DFT results

Q: What does DD-RSH-CAM give for an Al interstitial defect (Al_i) in rutile TiO2?
A: The zero-phonon energy for hole capture at a centre of charge +2 is 3.12 eV, the Franck–Condon relaxation energy on hole trapping by the +2 charge state is 1.02 eV, the average phonon energy for hole capture in charge state +2 is 83 meV, the lower-bound Huang-Rhys factor for capture of a hole by the defect with charge +2 is 12.2, the classical nonradiative hole-trapping barrier (defect charge +2 before capture) is 1.08 eV and the emission maximum assuming radiative hole capture by a center of charge +2 is 2.10 eV.

Task: estimate the r2SCAN with HSE06 band edges result for a native S interstitial (S_i) in tetragonal Ga2ZnS4 [P-42m].
Answer: 0–0 transition energy for electron capture starting from charge state +1 2.42 eV, lattice relaxation energy for electron capture by the +1 charge state 0.33 eV, avg. phonon energy (e⁻ capture at q = +1) 45 meV, lower bound on the HR factor for electron capture at charge +1 7.4, classical electron capture barrier ΔE_b (initial charge +1) 3.24 eV and luminescence band maximum for radiative capture of an electron by the defect with charge +1 2.08 eV

Task: estimate the r2SCAN with HSE06 band edges result for W substituting for vanadium (W_V) in monoclinic V2Sr2O7 [C2/m].
Answer: zero-phonon energy for hole capture at a centre of charge 0 3.81 eV, Franck–Condon relaxation energy on hole trapping by the 0 charge state 1.09 eV, average phonon energy for hole capture in charge state 0 76 meV, classical nonradiative hole-trapping barrier (defect charge 0 before capture) 1.69 eV, emission maximum assuming radiative hole capture by a center of charge 0 2.71 eV and emission FWHM at 300 K for hole capture in charge state 0 0.72 eV

Task: estimate the r2SCAN with HSE06 band edges result for Cl on O's site in Y3CuO6 [P-1] (site 2i at 0.15 0.29 0.39).
Answer: zero-phonon energy for hole capture at a centre of charge 0 1.35 eV, Franck–Condon relaxation energy on hole trapping by the 0 charge state 0.61 eV, average phonon energy for hole capture in charge state 0 55 meV, lower-bound Huang-Rhys factor for capture of a hole by the defect with charge 0 11.1, classical nonradiative hole-trapping barrier (defect charge 0 before capture) 0.23 eV and emission maximum assuming radiative hole capture by a center of charge 0 0.75 eV

Q: What does r2SCAN with HSE06 band edges give for interstitial Li in LiTiF5 [C2/c] (remark: further charges may be stable; Its formation energy is below zero at every Fermi level, so either the crystal takes up this defect in bulk, or a competing phase that would limit it isn't listed)?
A: The zero-phonon energy for hole capture at a centre of charge 0 is 4.42 eV, the Franck–Condon relaxation energy on hole trapping by the 0 charge state is 1.44 eV, the average phonon energy for hole capture in charge state 0 is 76 meV, the lower-bound Huang-Rhys factor for capture of a hole by the defect with charge 0 is 19.0, the classical nonradiative hole-trapping barrier (defect charge 0 before capture) is 1.54 eV and the emission maximum assuming radiative hole capture by a center of charge 0 is 2.98 eV.

Q: What does r2SCAN with HSE06 band edges give for a native Y interstitial (Y_i) in rhombohedral Y6SeO12 [R-3] (remark: further charges may be stable)?
A: The 0–0 transition energy for electron capture starting from charge state +3 is 2.88 eV and the classical electron capture barrier ΔE_b (initial charge +3) is 0.07 eV.

Q: What does r2SCAN with HSE06 band edges give for a Pd interstitial defect (Pd_i) in monoclinic Ga2O3 (remark: further charges may be stable)?
A: The 0–0 transition energy for electron capture starting from charge state +2 is 2.10 eV, the lattice relaxation energy for electron capture by the +2 charge state is 1.68 eV, the avg. phonon energy (e⁻ capture at q = +2) is 39 meV, the lower bound on the HR factor for electron capture at charge +2 is 43.3 and the classical electron capture barrier ΔE_b (initial charge +2) is 0.03 eV.

Q: What does r2SCAN with HSE06 band edges give for a vacant S site (Va_S) in rhombohedral AgBS2 [R3c] (crystallographic site 18b, atomic coordinates (0.04, 0.25, 0.64))?
A: The zero-phonon energy for hole capture at a centre of charge -1 is 2.47 eV, the Franck–Condon relaxation energy on hole trapping by the -1 charge state is 0.27 eV, the average phonon energy for hole capture in charge state -1 is 53 meV, the classical nonradiative hole-trapping barrier (defect charge -1 before capture) is 4.48 eV, the emission maximum assuming radiative hole capture by a center of charge -1 is 2.20 eV and the emission FWHM at 300 K for hole capture in charge state -1 is 0.32 eV.

Q: What does r2SCAN with HSE06 band edges give for N substituting for S (N_S) in tetragonal NaS2 [I-42d] (16e (0.12, 0.65, 0.65))?
A: The zero-phonon energy for hole capture at a centre of charge -1 is 1.98 eV.

Task: estimate the r2SCAN with HSE06 band edges result for Ba on K's site in KSc2F7 [Cmmm] (remark: further charges may be stable; Its formation energy is below zero at every Fermi level, so either the crystal takes up this defect in bulk, or a competing phase that would limit it isn't listed).
Answer: zero-phonon energy for hole capture at a centre of charge 0 6.70 eV, Franck–Condon relaxation energy on hole trapping by the 0 charge state 1.52 eV, average phonon energy for hole capture in charge state 0 62 meV, classical nonradiative hole-trapping barrier (defect charge 0 before capture) 4.39 eV, emission maximum assuming radiative hole capture by a center of charge 0 5.18 eV and emission FWHM at 300 K for hole capture in charge state 0 0.79 eV

Q: What does r2SCAN with HSE06 band edges give for a native O interstitial (O_i) in Ruddlesden-Popper TiSr2O4 [I4/mmm]?
A: The zero-phonon energy for hole capture at a centre of charge -2 is 2.20 eV, the Franck–Condon relaxation energy on hole trapping by the -2 charge state is 1.10 eV, the average phonon energy for hole capture in charge state -2 is 38 meV, the lower-bound Huang-Rhys factor for capture of a hole by the defect with charge -2 is 28.9, the classical nonradiative hole-trapping barrier (defect charge -2 before capture) is 0.28 eV and the emission maximum assuming radiative hole capture by a center of charge -2 is 1.10 eV.

Task: estimate the r2SCAN with HSE06 band edges result for Al substituting for Zn (Al_Zn) in cubic Zn4P6N12S [I-43m].
Answer: zero-phonon energy for hole capture at a centre of charge 0 4.97 eV, Franck–Condon relaxation energy on hole trapping by the 0 charge state 1.38 eV, average phonon energy for hole capture in charge state 0 48 meV, lower-bound Huang-Rhys factor for capture of a hole by the defect with charge 0 28.8, classical nonradiative hole-trapping barrier (defect charge 0 before capture) 2.34 eV and emission maximum assuming radiative hole capture by a center of charge 0 3.59 eV

Q: What does r2SCAN with HSE06 band edges give for Ni on Zn's site in Zn3TeS2 [Cc] (site 4a at 0.04 0.4 0.03)?
A: The zero-phonon energy for hole capture at a centre of charge -1 is 1.70 eV, the Franck–Condon relaxation energy on hole trapping by the -1 charge state is 0.20 eV, the average phonon energy for hole capture in charge state -1 is 24 meV, the lower-bound Huang-Rhys factor for capture of a hole by the defect with charge -1 is 8.4, the classical nonradiative hole-trapping barrier (defect charge -1 before capture) is 2.81 eV and the emission maximum assuming radiative hole capture by a center of charge -1 is 1.50 eV.

Q: What does r2SCAN with HSE06 band edges give for Fe substituting for Zn (Fe_Zn) in monoclinic Zn4Cu2Sr9O14 [C2/m] (4i position, fractional coordinates 0.39, 0, 0.8)?
A: The zero-phonon energy for hole capture at a centre of charge 0 is 2.63 eV, the Franck–Condon relaxation energy on hole trapping by the 0 charge state is 1.02 eV, the average phonon energy for hole capture in charge state 0 is 54 meV, the lower-bound Huang-Rhys factor for capture of a hole by the defect with charge 0 is 18.9, the classical nonradiative hole-trapping barrier (defect charge 0 before capture) is 0.64 eV and the emission maximum assuming radiative hole capture by a center of charge 0 is 1.61 eV.

Task: estimate the r2SCAN with HSE06 band edges result for Ni substituting for Cu (Ni_Cu) in tetragonal CuBO2 [I-42d].
Answer: zero-phonon energy for hole capture at a centre of charge 0 1.55 eV, Franck–Condon relaxation energy on hole trapping by the 0 charge state 0.35 eV, classical nonradiative hole-trapping barrier (defect charge 0 before capture) 1.03 eV and emission maximum assuming radiative hole capture by a center of charge 0 1.20 eV

Task: estimate the DFT-HSE06 result for a native O interstitial (O_i) in α-GaAgO2.
Answer: 0–0 transition energy for electron capture starting from charge state +1 1.62 eV, lattice relaxation energy for electron capture by the +1 charge state 0.38 eV, luminescence band maximum for radiative capture of an electron by the defect with charge +1 1.24 eV and luminescence band width at 300 K for capture of an electron by the defect with charge +1 0.38 eV

Task: estimate the r2SCAN with HSE06 band edges result for N substituting for O (N_O) in monoclinic In8Ba8O19 [Cm] (crystallographic site 4b, atomic coordinates (0.22, 0.11, 0.26)).
Answer: zero-phonon energy for hole capture at a centre of charge -1 1.36 eV, Franck–Condon relaxation energy on hole trapping by the -1 charge state 0.72 eV, average phonon energy for hole capture in charge state -1 40 meV, lower-bound Huang-Rhys factor for capture of a hole by the defect with charge -1 17.9, classical nonradiative hole-trapping barrier (defect charge -1 before capture) 0.14 eV and emission maximum assuming radiative hole capture by a center of charge -1 0.64 eV

Q: What does r2SCAN with HSE06 band edges give for a vacant O site (Va_O) in theta-Al2O3 (4i position, fractional coordinates 0.16, 0, 0.61) (remark: further charges may be stable)?
A: The zero-phonon energy for hole capture at a centre of charge 0 is 3.41 eV, the Franck–Condon relaxation energy on hole trapping by the 0 charge state is 1.64 eV, the average phonon energy for hole capture in charge state 0 is 67 meV, the lower-bound Huang-Rhys factor for capture of a hole by the defect with charge 0 is 24.4, the classical nonradiative hole-trapping barrier (defect charge 0 before capture) is 0.48 eV and the emission maximum assuming radiative hole capture by a center of charge 0 is 1.77 eV.

Q: What does r2SCAN with HSE06 band edges give for Ti vacancy in MgAl2TiO6 [R3]?
A: The 0–0 transition energy for electron capture starting from charge state -3 is 1.85 eV, the lattice relaxation energy for electron capture by the -3 charge state is 1.18 eV, the avg. phonon energy (e⁻ capture at q = -3) is 70 meV, the lower bound on the HR factor for electron capture at charge -3 is 16.9 and the classical electron capture barrier ΔE_b (initial charge -3) is 0.10 eV.

Task: estimate the r2SCAN with HSE06 band edges result for a vacant O site (Va_O) in monoclinic CdMg5O6 [C2/m] (on the 8j site with fractional coordinates 0.24, 0.18, 0.24) (remark: further charges may be stable).
Answer: 0–0 transition energy for electron capture starting from charge state +2 2.33 eV, lattice relaxation energy for electron capture by the +2 charge state 1.13 eV, avg. phonon energy (e⁻ capture at q = +2) 58 meV, lower bound on the HR factor for electron capture at charge +2 19.3, classical electron capture barrier ΔE_b (initial charge +2) 0.32 eV and luminescence band maximum for radiative capture of an electron by the defect with charge +2 1.20 eV

Task: estimate the r2SCAN with HSE06 band edges result for N vacancy in γ-Si3N4 [Fd-3m].
Answer: 0–0 transition energy for electron capture starting from charge state +2 3.37 eV, lattice relaxation energy for electron capture by the +2 charge state 1.05 eV, avg. phonon energy (e⁻ capture at q = +2) 77 meV, lower bound on the HR factor for electron capture at charge +2 13.6, classical electron capture barrier ΔE_b (initial charge +2) 1.29 eV and luminescence band maximum for radiative capture of an electron by the defect with charge +2 2.32 eV

Q: What does r2SCAN with HSE06 band edges give for a vacant As site (Va_As) in tetragonal Al3AgAs2Se2 [P-4m2] (remark: further charges may be stable)?
A: The 0–0 transition energy for electron capture starting from charge state 0 is 1.17 eV, the lattice relaxation energy for electron capture by the 0 charge state is 1.19 eV, the avg. phonon energy (e⁻ capture at q = 0) is 16 meV, the lower bound on the HR factor for electron capture at charge 0 is 74.0 and the classical electron capture barrier ΔE_b (initial charge 0) is 0.00 eV.

Task: estimate the r2SCAN with HSE06 band edges result for a N-on-Ga antisite defect (N_Ga) in orthorhombic AlGaN2 [Pmc21].
Answer: zero-phonon energy for hole capture at a centre of charge 0 2.22 eV, Franck–Condon relaxation energy on hole trapping by the 0 charge state 0.83 eV, average phonon energy for hole capture in charge state 0 54 meV, classical nonradiative hole-trapping barrier (defect charge 0 before capture) 0.57 eV, emission maximum assuming radiative hole capture by a center of charge 0 1.38 eV and emission FWHM at 300 K for hole capture in charge state 0 0.57 eV

Q: What does r2SCAN+rVV10 with HSE06 band edges give for interstitial H in 2H-WS2 [P63/mmc]?
A: The zero-phonon energy for hole capture at a centre of charge 0 is 0.98 eV and the Franck–Condon relaxation energy on hole trapping by the 0 charge state is 0.58 eV.

Q: What does r2SCAN+rVV10 with HSE06 band edges give for a native Te interstitial (Te_i) in trigonal CdHgTe2 [P3m1]?
A: The zero-phonon energy for hole capture at a centre of charge 0 is 0.33 eV, the Franck–Condon relaxation energy on hole trapping by the 0 charge state is 0.26 eV, the average phonon energy for hole capture in charge state 0 is 8 meV, the lower-bound Huang-Rhys factor for capture of a hole by the defect with charge 0 is 30.4 and the classical nonradiative hole-trapping barrier (defect charge 0 before capture) is 0.01 eV.

Q: What does r2SCAN with HSE06 band edges give for N substituting for O (N_O) in rhombohedral ScBi3O6 [R-3] (18f site, fractional coordinates 0.02, 0.17, 0.88) (remark: further charges may be stable)?
A: The 0–0 transition energy for electron capture starting from charge state 0 is 2.46 eV, the lattice relaxation energy for electron capture by the 0 charge state is 0.83 eV, the avg. phonon energy (e⁻ capture at q = 0) is 52 meV, the lower bound on the HR factor for electron capture at charge 0 is 16.1, the classical electron capture barrier ΔE_b (initial charge 0) is 0.80 eV and the luminescence band maximum for radiative capture of an electron by the defect with charge 0 is 1.63 eV.

Task: estimate the r2SCAN with HSE06 band edges result for N substituting for O (N_O) in rhombohedral W2Ba3O9 [R-3c] (36f site, fractional coordinates -0.0, 0.16, 0.09) (remark: further charges may be stable).
Answer: 0–0 transition energy for electron capture starting from charge state 0 3.43 eV, lattice relaxation energy for electron capture by the 0 charge state 1.17 eV, avg. phonon energy (e⁻ capture at q = 0) 60 meV, lower bound on the HR factor for electron capture at charge 0 19.4, classical electron capture barrier ΔE_b (initial charge 0) 1.08 eV and luminescence band maximum for radiative capture of an electron by the defect with charge 0 2.25 eV

Q: What does r2SCAN with HSE06 band edges give for Zr substituting for Lu (Zr_Lu) in monoclinic Ti4Lu2O11 [C2/c] (remark: further charges may be stable)?
A: The zero-phonon energy for hole capture at a centre of charge 0 is 4.15 eV, the Franck–Condon relaxation energy on hole trapping by the 0 charge state is 0.37 eV, the average phonon energy for hole capture in charge state 0 is 79 meV, the lower-bound Huang-Rhys factor for capture of a hole by the defect with charge 0 is 4.6 and the emission maximum assuming radiative hole capture by a center of charge 0 is 3.79 eV.

Task: estimate the r2SCAN with HSE06 band edges result for a vacant Al site (Va_Al) in monoclinic Al3GaN4 [Cm] (on the 2a site, fractional coordinates 0.75, 0, 0.08).
Answer: 0–0 transition energy for electron capture starting from charge state -2 1.81 eV, lattice relaxation energy for electron capture by the -2 charge state 0.70 eV, avg. phonon energy (e⁻ capture at q = -2) 76 meV, lower bound on the HR factor for electron capture at charge -2 9.2, classical electron capture barrier ΔE_b (initial charge -2) 0.45 eV and luminescence band maximum for radiative capture of an electron by the defect with charge -2 1.12 eV

Q: What does r2SCAN with HSE06 band edges give for Eu on Mg's site in Mg2Si2As3P [C2] (remark: further charges may be stable)?
A: The 0–0 transition energy for electron capture starting from charge state +1 is 1.23 eV, the lattice relaxation energy for electron capture by the +1 charge state is 0.15 eV, the avg. phonon energy (e⁻ capture at q = +1) is 29 meV, the classical electron capture barrier ΔE_b (initial charge +1) is 2.00 eV, the luminescence band maximum for radiative capture of an electron by the defect with charge +1 is 1.09 eV and the luminescence band width at 300 K for capture of an electron by the defect with charge +1 is 0.22 eV.

Task: estimate the r2SCAN with HSE06 band edges result for a vacant Zr site (Va_Zr) in rhombohedral K2ZrB2O6 [R-3m].
Answer: 0–0 transition energy for electron capture starting from charge state -3 2.37 eV, lattice relaxation energy for electron capture by the -3 charge state 1.33 eV, avg. phonon energy (e⁻ capture at q = -3) 98 meV, classical electron capture barrier ΔE_b (initial charge -3) 0.20 eV, luminescence band maximum for radiative capture of an electron by the defect with charge -3 1.04 eV and luminescence band width at 300 K for capture of an electron by the defect with charge -3 0.87 eV

Q: What does r2SCAN with HSE06 band edges give for N on S's site in Sr2Bi2O2S3 [C2/m] (site 4i at 0.37 0 0.29)?
A: The 0–0 transition energy for electron capture starting from charge state 0 is 1.76 eV, the lattice relaxation energy for electron capture by the 0 charge state is 0.65 eV, the avg. phonon energy (e⁻ capture at q = 0) is 35 meV and the luminescence band maximum for radiative capture of an electron by the defect with charge 0 is 1.11 eV.